First-principles data

| Crystal | Space group | Functional | Unit cell volume (12 atoms) [Å³] |
|---|---|---|---|
| V-Au compound VAu2 | Cmcm, #63 | r2SCAN+D3 | 196.2 |